DFT results

crystal  symmetry  method  melting temperature T_m calculated with a foundation potential [K]  latent heat of fusion (universal MLIP) [kJ/mol]  ΔV_fus/V from a universal MLIP [%]  experiment
tetragonal Zn3Be4Cu7  P4/mmm, #123  PET-MAD, by thermodynamic integration  846  143  3.6  -
C14 Al2Zr  -  PET-MAD, by thermodynamic integration  2081  106.8  9.7  melting point 1640 °C, or 1913 K